Computed values

1. Zr2V2C3 in C2/m: r²SCAN total magnetization per formula unit 0.00 μ_B
2. Co3Cu3Sn2 in Amm2: vdW-DF2 (remark: another spin order may be lower) total magnetization per formula unit 2.02 μ_B
3. AgGeSbSe3 in Cc: HSEsol total magnetization per formula unit 0.00 μ_B
4. Sr3HfFeRuO9 in P3m1: PBEsol+U (remark: another spin order may be lower) total magnetization per formula unit 4.89 μ_B